Formula & Space group & Functional & V$_{zz}$(In) [×10²¹ V/m²] & (V$_{xx}$ − V$_{yy}$)/V$_{zz}$ at the In site & Size of the In NMR quadrupolar coupling C$_{Q}$ [MHz] & Highest zero-field quadrupole resonance frequency of the In nuclei [MHz] \\
\hline
Sr3In2Sn3 & Cmcm & r2SCAN & -3.25 & 0.82 & 60.6 & 9.53 \\